Simulation summary

Crystal & Space group & Case & Functional & Remark & Result \\
\hline
SrMg3Au & P21/m & - & r2SCAN & - & ε2^inter(0.5 eV) 108; ε2^inter(0.75 eV) 58; ε2^inter(1 eV) 36; ε2^inter(1.25 eV) 23; ε2^inter(1.5 eV) 18; ε2^inter(2 eV) 12 \\
Al2Ti4O11 & P-1 & - & r2SCAN+D3(BJ) & - & ΔHf -3.15 eV/atom \\
RbCaCl3 & P4/mbm & (101) surface, 8.7 Å film & HSE06 & - & nearest-neighbor distance averaged over all atoms 2.736 Å; film thickness t from the outermost nuclear positions 8.324 Å; shortest interatomic distance d_min 2.546 Å \\
Mn2FeB2 & P4/mbm & - & r2SCAN & - & (ρλ)_max (worst transport axis) 12.8 ×10⁻¹⁶ Ω m²; spin polarisation of the current 5 % \\
FeCoAl2 & I4/mmm & - & r2SCAN & - & slope of ln(magnetic moment) vs. ln(volume) 2.01; bulk modulus 156 GPa \\
Mo3NbN4 & I4/mmm & - & PBEsol & without LO-TO splitting & highest Γ-point phonon frequency 582 cm^-1 \\
Cu2InGa4 & C2/m & +3% biaxial strain in the (100) plane & SOGGA & - & atomic volume 17.0 A^3/atom \\
Nb4Rh4Sn3Sb & P-43m & - & r2SCAN & - & crystal density 8.923 g/cc; nearest-neighbor distance averaged over all atoms 2.663 Å; a-axis length 6.168 Å; mean distance between the tin site and the 4 closest atoms 2.680 Å \\
CrHBr4 & C2/c & - & r2SCAN+U+rVV10 & - & principal EFG component Vzz at the Cr site -0.53 ×10²¹ V/m²; (Vxx − Vyy)/Vzz at the Cr site 0.13; abs(CQ) for Cr 1.91 MHz; highest Cr NQR frequency 0.959 MHz; principal EFG component Vzz at the H site 0.47 ×10²¹ V/m²; (Vxx − Vyy)/Vzz at the H site 0.06 \\
Sc2Rh5B2Sb & P4/mbm & - & r2SCAN & - & intraband plasma frequency 3.69 eV; Fermi velocity vF (rms) 5.19 ×10⁵ m/s; ρ0λ product 20.3 ×10⁻¹⁶ Ω m²; minimum plasma energy ħω_p 2.05 eV; maximum plasma frequency 5.70 eV; product of bulk resistivity and mean free path (ρ0λ) along the optimal axis 8.89 ×10⁻¹⁶ Ω m² \\
MnIr6Al5 & Cmmm & (100) surface, terminated by MnIr6Al5 over MnIr6Al5 & r2SCAN & - & sphere-integrated magnetic moment of the topmost manganese atoms 4.03 Bohr magnetons \\
Sc2Te3 & R-3 & - & r2SCAN+rVV10 & - & vibrational free energy at 50 K 24 meV/atom; vibrational free energy at 100 K 19 meV/atom; vibrational free energy at 200 K -5 meV/atom; vibrational free energy at 298 K -40 meV/atom; vibrational free energy at 600 K -192 meV/atom; vibrational free energy at 1000 K -453 meV/atom \\
Ba4In2Te2Se5 & P4/mbm & Sn substituting for In & r2SCAN+rVV10 with HSE06 band edges & - & (0/+) CTL above the VBM 1.43 eV; (0/+) CTL below the CBM 1.24 eV; (-/0) CTL above the VBM 1.68 eV; (-/0) CTL below the CBM 0.99 eV \\
Mg3ZnO4 & Cm & - & r2SCAN with HSE06 band edges & only lower bounds & p-type pinning level above the valence band edge 0.24 eV; n-type doping limit (E_CBM − EF) -0.85 eV \\
TeS & P212121 & - & r2SCAN+rVV10 shifted to the HSE06 gap & - & refractive index extrapolated to infinite wavelength 3.00; ε_inf 8.99; index of refraction at 589 nm 3.98; birefringence Δn at long wavelengths 0.498; birefringence value (Δn) at λ = 589 nm 1.431; photon energy at which the direct absorption coefficient reaches 1 μm⁻¹ 1.70 eV \\
Sc2In4O9 & P-3c1 & O vacancy, site 12g at 0.04 0.36 0.92 & HSE06 & further charges may be stable & (+/2+) CTL above the VBM 2.75 eV; (+/2+) CTL below the CBM 1.26 eV; (0/+) CTL above the VBM 2.81 eV; (0/+) CTL below the CBM 1.20 eV \\
RbPu2Br6 & P-31m & - & r2SCAN+rVV10 & - & rigidity modulus 4.2 GPa; Young modulus 11.4 GPa; Poisson's ratio 0.37; crystal density 4.95 g/cc; bulk modulus 12.9 GPa; universal elastic anisotropy index 2.4 \\
BeAg2SnSe4 & I-42m & +1% biaxial strain in the (001) plane & PBEsol & - & N(E) within ~0.2 eV of EF 0.107 states/eV per atom; elastic strain energy 0.851 meV/atom; average in-plane stress (σxx + σyy)/2 (tensile > 0) 0.562 GPa \\
YAl11 & I4_1/amd & - & r2SCAN & - & unscreened free-carrier plasma energy ħω_p 5.69 eV; lowest principal unscreened plasma frequency 5.16 eV; lowest-energy plasmon 15.00 eV; −Re(ε)/Im(ε) at a wavelength of 633 nm 1.6; percentage of solar radiation absorbed by an opaque slab 14 %; T_vis of a 10 nm film 10 % \\
Ga2AlNAs2 & Cm & - & r2SCAN & - & N(E) within ~0.2 eV of EF 0.018 states/eV per atom \\
MgZrO3 & R-3 & - & HSE06 & without LO-TO splitting & highest Γ-point phonon frequency 668 cm^-1 \\
TaNbB & Cmcm & - & r2SCAN & - & real dielectric function ε1(633 nm) 5.0; imaginary part of the dielectric function at 633 nm 20 \\
chalcopyrite GaAlP2 & - & C substituting for P & HSE06 & - & (-/0) CTL above the VBM 0.08 eV; (-/0) CTL below the CBM 2.20 eV \\
c-In2O3 & - & Al substituting for In complexed with Mg substituting for In & HSE06 & the host may rearrange around Al_In–Mg_In(+2) & net magnetic moment of the defect with charge +2 3 Bohr magnetons \\